DFT results

formula  space group  method  threshold photon energy ħω_ib for interband absorption [eV]  opaque-surface solar absorptance α_sol [%]  T_vis of a 10 nm film [%]  width of the photon-energy range with hyperbolic dispersion [eV]  average imaginary part of the interband relative permittivity (800–2500 nm)
ordered Ba2.5Sr0.5As2  Immm, orthorhombic  r²SCAN+rVV10  0.99  70  47  0.00  1.1
CScSeY  P-6m2, hexagonal  r2SCAN  0.71  64  36  0.00  4.0